Calculated properties

| Compound | Symmetry | Case | experimental value | Method | Remark | Result |
|---|---|---|---|---|---|---|
| (101̄4)-oriented InMg₂SbO₆ surface | R3 | - | - | r2SCAN meta-GGA | may be polar | surface energy per unit area 1.67 J/m^2 |
| ZnSrSi₂O₆ | R3̄ | - | - | SOGGA | - | calculated energy gap 3.71 eV |
| In₃Ni₁₂Cr | P4/mmm | - | - | r2SCAN meta-GGA | - | electric field gradient Vzz at Cr 0.22 ×10²¹ V/m²; EFG asymmetry parameter η at the Cr site 0.00; magnitude of CQ(Cr) 0.783 MHz; maximum chromium nuclear quadrupole resonance (NQR) frequency 0.391 MHz |
| Ga4SnSb2S | I-42m | - | - | HSE06 hybrid DFT | - | calculated energy gap 0.68 eV |
| KB₅O₇(OH)₂·H₂O | P2₁/c | - | - | r2SCAN+rVV10 | - | mean Bader atomic volume of potassium 19.3 Å3; mean Bader atomic volume of hydrogen 1.6 Å3; mean Bader atomic volume of boron 1.4 Å3; mean Bader atomic volume of oxygen 16.1 Å3 |
| Ni₁₂NbSi₃ | P4/mmm | - | - | r2SCAN meta-GGA | - | electric field gradient Vzz at Nb 2.78 ×10²¹ V/m²; EFG asymmetry parameter η at the Nb site 0.00; magnitude of CQ(Nb) 21.5 MHz; maximum niobium nuclear quadrupole resonance (NQR) frequency 3.59 MHz |
| Ca₃SiN₃F | C2/c | negative charge carriers (e⁻) | - | r2SCAN + spin-orbit coupling | - | thermopower S with 1e+18 carriers/cm³ at 600 K -501 uV/K; thermopower S with 1e+19 carriers/cm³ at 600 K -306 uV/K; thermopower S with 1e+20 carriers/cm³ at 600 K -134 uV/K; thermopower S with 1e+21 carriers/cm³ at 600 K -67 uV/K |
| Ag₃Sn(100) [Pmmn] grown on bismuth telluride (0001) [R3̄m] | - | - | - | r2SCAN+rVV10 | - | closest atomic contact across the interface 2.92 Å |
| CuAgCs₂F₆ | I4/mmm | - | - | HSE06 hybrid DFT | - | calculated smallest direct band-gap energy Eg,dir 1.82 eV |
| Rh₄SrAs₂ | P4₂/mnm | - | - | r2SCAN meta-GGA | - | perceptual lightness L* 84; a* -2; b* value 6; CIE 1976 a,b chroma 7 |
| KVTeO5 | P21/c | - | - | r2SCAN meta-GGA | - | mean Bader atomic volume of potassium 18.4 Å3; mean Bader atomic volume of vanadium 7.7 Å3; mean Bader atomic volume of tellurium 16.7 Å3; mean Bader atomic volume of oxygen 16.1 Å3 |
| AuSb on amorphous ZrO2 | - | - | - | r2SCAN meta-GGA | a learned potential made the glass; this method failed a lab check: effective work function on HfO₂ | EWF 4.68 eV |
| LiKTe | P4/nmm | - | - | r2SCAN meta-GGA | - | high-frequency dielectric constant ε∞ (r2SCAN) 4.10 |
| BaLa2Mg3 | P4/mmm | - | - | r2SCAN meta-GGA | - | mean Bader atomic volume of barium 35.3 Å3; mean Bader atomic volume of lanthanum 33.7 Å3; mean Bader atomic volume of magnesium 35.0 Å3 |
| Ba2WO3F4 | Cc | - | - | r2SCAN meta-GGA | without LO-TO splitting | highest-frequency Γ mode without LO–TO splitting 973 cm^-1 |
| InAu₂Ca | P6₃/mmc | Zn substituting for In (Zn_In), 1 in 8 | - | HSE06 hybrid DFT | - | DOS within ~0.4 eV of EF 0.327 states/eV per atom |
| CaPb2I6 | R-3m | - | - | r2SCAN+rVV10 | - | rate of change of the band gap with pressure -111 meV/GPa; calculated bandgap volume deformation potential αV 1.54 eV; calculated V(∂Eg^dir/∂V) 1.54 eV; bulk modulus B 13.9 GPa |
| Al₂BPAs₂ | P3m1 | +1% biaxial strain in the (0001) plane | - | r2SCAN meta-GGA | - | elastic strain energy 2.061 meV per atom; mean biaxial stress (tension positive) 1.738 GPa |
| CaF₂ | Pnma | Ba substituting for Ca (Ba_Ca), 1 in 8 | undoped CaF2 (Fm-3m): band gap 12.1 eV (bulk) | SOGGA11-X | - | calculated maximum bandgap in the neighbourhood of the Fermi energy 11.74 eV; calculated gap between the highest occupied and lowest unoccupied levels 11.74 eV |
| Sr₃B₂O₆ | R3̄c | - | - | Boltzmann equation in the hybrid HSE06 | - | phonon ⟨Γ/ω⟩ at room temperature (HSE06, BTE) 8.80 % |
| Ga₂Ni₄La₃ | C2/m | - | - | r2SCAN meta-GGA | - | Δa/a (%) per 1% ΔV/V 0.48; percent change in lattice parameter b per 1% change in volume 0.25; percentage change in lattice constant c for a volume change of 1% 0.26 |
| wolframite TaInO₄ | P2/c | N substituting for O (N_O), site 4g at 0.29 0.4 0.06 | - | r2SCAN with HSE06 band edges | - | (0/-1) CTL above the VBM 2.25 eV; (0/-1) CTL below the CBM 3.05 eV |
| C₃H₆Cl₆Si₃ | P1̄ | at 1 GPa | - | rev-vdW-DF2 | doubtful | effective mass of electrons 2.57 mₑ |
| C12H14CoF2N2O8 | C2/m | - | - | r2SCAN+rVV10 | - | Curie-Weiss temperature θCW -1.1 K |
| HfAl₂ZnN₄ | I4̄2m | - | - | DFT (PBEsol) | - | volume 11.8 Å3/atom |
| InAu₄MgY₂ | P4/mmm | - | - | r2SCAN meta-GGA | - | electronic density of states N(EF) with SO coupling 0.43 per eV per atom |
| Fe3B4 | Immm | (011) surface, ending in Fe over B and, on the other side, ending in B over Fe | - | r2SCAN meta-GGA | - | surface energy averaged over both terminations 2.82 J/m^2; half the trace of the mean surface stress tensor (tensile positive) 2.4 N/m |
| HgSn2Br6 | C2/m | - | - | r2SCAN + spin-orbit coupling | - | SOC-induced valence-band spin splitting 0.00 meV; valence-band linear Rashba/Dresselhaus spin-splitting coefficient 0.00 eV Å; spin splitting ΔCB 0.00 meV; linear spin-splitting coefficient of the conduction band 0.00 eV Å |
| TaSrNO₂ | I4cm | - | - | DFT (PBEsol) | - | elastic-constant Debye temperature TD 505.6 K |
| ZrHf₃Si₂ | Fmm2 | - | - | r2SCAN meta-GGA | - | Im ε_inter at ħω = 0.5 eV 49; Im ε_inter at ħω = 0.75 eV 30; Im ε_inter at ħω = 1 eV 26; Im ε_inter at ħω = 1.25 eV 23; Im ε_inter at ħω = 1.5 eV 22; Im ε_inter at ħω = 2 eV 18 |
| orthorhombic Ta₂CuO₆ | - | - | - | r2SCAN meta-GGA | - | magnitude of the Cu spin magnetic moment with spin-orbit coupling 0.67 μB |
| AlNi₄Zr₅ | P4/m | - | - | r2SCAN meta-GGA | - | average on-site force constant of Zr 130 N/m; average on-site force constant of Ni 91 N/m; average on-site force constant of Al 113 N/m |